At the DFT (r2SCAN) level, Ni5SbAs (P4/mmm) (remark: metallic, and in good metals electrons carry most of the heat) shows a longitudinal sound speed of 5.10 km/s and a minimum lattice thermal conductivity of 0.96 W/(m K).